With DFT-r2SCAN, we obtain for GdNi2Al [No. 51] a mean E_vac for a set of vacancies of 1.64 eV. With DFT-r2SCAN, we obtain for BaZnBi2 [No. 139] a mean E_vac for a set of vacancies of 0.86 eV.